Mn6O5F7 (space group P1) by r2SCAN+U => mh* at 6° from [110] 1.4 m₀, mh* at 5° from [11̄0] 7.1 m₀
Sr2CuGe2O7 (space group P-421m) by r²SCAN (remark: has imaginary modes) => phonon ω_min (imaginary modes negative) -57 cm^-1, highest lattice vibrational frequency 844 cm^-1, zone-center wavenumber νLO of the highest longitudinal mode 844 cm^-1